Simulation summary

We ran r²SCAN+rVV10 on AuNiBa₂As₂ (P-6m2) and found that its distance to the convex hull is 79 meV per atom, its cohesive energy (E_coh) is 4.13 eV/atom, its electronic density of states at the Fermi level N(E_F) is 0.40 per eV per atom, its Sommerfeld constant without mass enhancement is 5.70 mJ/(mol K²), its ρ is 7.37 g/cm3 and its formation energy with SOC is -0.917 eV/atom.

We ran DFT (r2SCAN) on Mn₂Mo (P6₃/mmc) and found that its distance to the convex hull is 99 meV per atom, its cohesive energy (E_coh) is 3.93 eV/atom, its electronic density of states at the Fermi level N(E_F) is 0.75 per eV per atom, its Sommerfeld constant without mass enhancement is 5.28 mJ/(mol K²) and its ρ is 8.42 g/cm3.

We ran r²SCAN+rVV10 on IrHgCl₆ (C2) and found that its distance to the convex hull is 0.0 meV per atom, its cohesive energy (E_coh) is 2.76 eV/atom, its electronic density of states at the Fermi level N(E_F) is 0.59 per eV per atom, its Sommerfeld constant without mass enhancement is 11.04 mJ/(mol K²), its ρ is 5.05 g/cm3 and its formation energy with SOC is -0.749 eV/atom.

When Co₂Y₅ (C2/c) is calculated with DFT (r2SCAN), the distance to the convex hull is 34 meV per atom, the cohesive energy (E_coh) is 4.33 eV/atom, the electronic density of states at the Fermi level N(E_F) is 0.94 per eV per atom, the Sommerfeld constant without mass enhancement is 15.54 mJ/(mol K²) and the ρ is 5.25 g/cm3.

When Pt₂PdRu (P4/mmm) is calculated with DFT (r2SCAN), the distance to the convex hull is 8 meV per atom, the cohesive energy (E_coh) is 5.47 eV/atom, the electronic density of states at the Fermi level N(E_F) is 1.24 per eV per atom, the Sommerfeld constant without mass enhancement is 11.72 mJ/(mol K²), the ρ is 16.86 g/cm3 and the formation energy with SOC is -0.035 eV/atom.

We ran DFT (r2SCAN) on YPd14Sb (P4/mmm) and found that its distance to the convex hull is 27 meV per atom, its cohesive energy (E_coh) is 4.32 eV/atom, its electronic density of states at the Fermi level N(E_F) is 0.99 per eV per atom, its Sommerfeld constant without mass enhancement is 37.1 mJ/(mol K²), its ρ is 11.2 g/cm3 and its formation energy with SOC is -0.315 eV/atom.

We ran DFT (r2SCAN) on PdNiLaSbAs (P4/nmm) and found that its distance to the convex hull is 0.0 meV per atom, its cohesive energy (E_coh) is 4.59 eV/atom, its electronic density of states at the Fermi level N(E_F) is 0.36 per eV per atom, its Sommerfeld constant without mass enhancement is 4.20 mJ/(mol K²), its ρ is 8.38 g/cm3 and its formation energy with SOC is -0.969 eV/atom.

When RbNbNiS3 (P21/m) is calculated with DFT (r2SCAN), the distance to the convex hull is 1 meV per atom, the cohesive energy (E_coh) is 4.63 eV/atom, the electronic density of states at the Fermi level N(E_F) is 0.08 per eV per atom, the Sommerfeld constant without mass enhancement is 1.14 mJ/(mol K²) and the ρ is 4.27 g/cm3.

When NbVNiRh (Pmmm) is calculated with DFT (r2SCAN), the distance to the convex hull is 71 meV per atom, the cohesive energy (E_coh) is 5.59 eV/atom, the electronic density of states at the Fermi level N(E_F) is 0.74 per eV per atom, the Sommerfeld constant without mass enhancement is 6.96 mJ/(mol K²) and the ρ is 9.20 g/cm3.

When AlAu₄ (P2₁3) is calculated with DFT (r2SCAN), the distance to the convex hull is 0.0 meV per atom, the cohesive energy (E_coh) is 3.67 eV/atom, the electronic density of states at the Fermi level N(E_F) is 0.28 per eV per atom, the Sommerfeld constant without mass enhancement is 3.30 mJ/(mol K²), the ρ is 15.93 g/cm3 and the formation energy with SOC is -0.222 eV/atom. When AlAu4 (cubic) is measured, the density is 16.38 g/cm³ (X-ray density from lattice constant).

We ran DFT (r2SCAN) on SnZn₂Sr₆ (Immm) and found that its distance to the convex hull is 45 meV per atom, its cohesive energy (E_coh) is 2.18 eV/atom, its electronic density of states at the Fermi level N(E_F) is 0.57 per eV per atom, its Sommerfeld constant without mass enhancement is 11.97 mJ/(mol K²), its ρ is 3.77 g/cm3 and its formation energy with SOC is -0.295 eV/atom.

When AuCa₃Sr (Cm) is calculated with DFT (r2SCAN), the distance to the convex hull is 33 meV per atom, the cohesive energy (E_coh) is 2.66 eV/atom, the electronic density of states at the Fermi level N(E_F) is 0.85 per eV per atom, the Sommerfeld constant without mass enhancement is 10.05 mJ/(mol K²), the ρ is 3.62 g/cm3 and the formation energy with SOC is -0.378 eV/atom.

We ran DFT (r2SCAN) on HfCu2Zn (Fm-3m) and found that its distance to the convex hull is 0.0 meV per atom, its cohesive energy (E_coh) is 4.12 eV/atom, its electronic density of states at the Fermi level N(E_F) is 0.31 per eV per atom, its Sommerfeld constant without mass enhancement is 2.96 mJ/(mol K²), its ρ is 10.76 g/cm3 and its formation energy with SOC is -0.214 eV/atom.

We ran r²SCAN+rVV10 on Ta₂S (P4/nmm) and found that its distance to the convex hull is 50 meV per atom, its cohesive energy (E_coh) is 7.28 eV/atom, its electronic density of states at the Fermi level N(E_F) is 0.61 per eV per atom, its Sommerfeld constant without mass enhancement is 4.32 mJ/(mol K²), its ρ is 12.9 g/cm3 and its formation energy with SOC is -0.703 eV/atom.

When Sc₂La₂Sb₂P (I4/mmm) is calculated with r²SCAN+rVV10, the distance to the convex hull is 109 meV per atom, the cohesive energy (E_coh) is 5.00 eV/atom, the electronic density of states at the Fermi level N(E_F) is 0.80 per eV per atom, the Sommerfeld constant without mass enhancement is 13.23 mJ/(mol K²), the ρ is 5.52 g/cm3 and the formation energy with SOC is -1.281 eV/atom.

We ran DFT (r2SCAN) on SnAlEu (P6₃/mmc) and found that its distance to the convex hull is 0.0 meV per atom, its cohesive energy (E_coh) is 3.59 eV/atom, its electronic density of states at the Fermi level N(E_F) is 0.20 per eV per atom, its Sommerfeld constant without mass enhancement is 1.41 mJ/(mol K²), its ρ is 6.15 g/cm3 and its formation energy with SOC is -0.584 eV/atom.

We ran DFT (r2SCAN) on Mg3Rh2IrIn3 (P-62m) and found that its distance to the convex hull is 75 meV per atom, its cohesive energy (E_coh) is 3.77 eV/atom, its electronic density of states at the Fermi level N(E_F) is 0.44 per eV per atom, its Sommerfeld constant without mass enhancement is 9.36 mJ/(mol K²), its ρ is 8.62 g/cm3 and its formation energy with SOC is -0.401 eV/atom.

We ran DFT (r2SCAN) on SnNb₃Ti₄ (P4/mmm) and found that its distance to the convex hull is 49 meV per atom, its cohesive energy (E_coh) is 5.29 eV/atom, its electronic density of states at the Fermi level N(E_F) is 0.78 per eV per atom, its Sommerfeld constant without mass enhancement is 14.72 mJ/(mol K²), its ρ is 6.84 g/cm3 and its formation energy with SOC is -0.130 eV/atom.

When Pd2CuSn (P4/mmm) is calculated with DFT (r2SCAN), the distance to the convex hull is 44 meV per atom, the cohesive energy (E_coh) is 4.19 eV/atom, the electronic density of states at the Fermi level N(E_F) is 0.36 per eV per atom, the Sommerfeld constant without mass enhancement is 3.44 mJ/(mol K²), the ρ is 10.68 g/cm3 and the formation energy with SOC is -0.348 eV/atom. In experiments on Pd2CuSn (cabriite, Pmmm), the density is 10.7 g/cm³ (calculated from measured cell, X-ray).

We ran DFT (r2SCAN) on Pt₃CaSi₂ (C2/m) and found that its distance to the convex hull is 36 meV per atom, its cohesive energy (E_coh) is 5.70 eV/atom, its electronic density of states at the Fermi level N(E_F) is 0.28 per eV per atom, its Sommerfeld constant without mass enhancement is 4.02 mJ/(mol K²), its ρ is 10.85 g/cm3 and its formation energy with SOC is -0.925 eV/atom.

We ran DFT (r2SCAN) on Mg6CoSn2 (P-62m) and found that its distance to the convex hull is 125 meV per atom, its cohesive energy (E_coh) is 2.44 eV/atom, its electronic density of states at the Fermi level N(E_F) is 0.47 per eV per atom, its Sommerfeld constant without mass enhancement is 9.90 mJ/(mol K²), its ρ is 3.91 g/cm3 and its formation energy with SOC is -0.049 eV/atom.

We ran DFT (r2SCAN) on InAuP₂ (C2/m) and found that its distance to the convex hull is 84 meV per atom, its cohesive energy (E_coh) is 3.33 eV/atom, its electronic density of states at the Fermi level N(E_F) is 0.20 per eV per atom, its Sommerfeld constant without mass enhancement is 1.84 mJ/(mol K²), its ρ is 7.54 g/cm3 and its formation energy with SOC is -0.192 eV/atom.

We ran DFT (r2SCAN) on Ru₅Nb₂TaB₂ (P4/mbm) and found that its distance to the convex hull is 0.0 meV per atom, its cohesive energy (E_coh) is 7.02 eV/atom, its electronic density of states at the Fermi level N(E_F) is 0.19 per eV per atom, its Sommerfeld constant without mass enhancement is 4.5 mJ/(mol K²), its ρ is 11.18 g/cm3 and its formation energy with SOC is -0.556 eV/atom.

We ran DFT (r2SCAN) on Al₃Co₂Y (Imma) and found that its distance to the convex hull is 78 meV per atom, its cohesive energy (E_coh) is 4.50 eV/atom, its electronic density of states at the Fermi level N(E_F) is 0.51 per eV per atom, its Sommerfeld constant without mass enhancement is 7.14 mJ/(mol K²) and its ρ is 5.02 g/cm3.